Simulation summary

crystal, symmetry, theory, remark, result
LaCrAl5, P4/mmm, r2SCAN, -, volume of the unit cell 141.5 Å³; number of atoms in the cell 7
double perovskite strontium aluminum tantalate, -, r²SCAN+D3(BJ)-ATM, -, unit-cell volume (40 atoms) 469.3 Å³
Ga₂In₂NSb₃, P4mm, PBEsol, "doubtful: the cells may differ in a second way, such as a distortion that only some of them made, so their differences needn't come from the stated change", cell volume V 186.1 Å³; number of formula units Z 1
NbO₆ScZn₂, R3, r2SCAN, -, volume of the unit cell (hexagonal axes) 334.2 Å³; number of formula units Z 3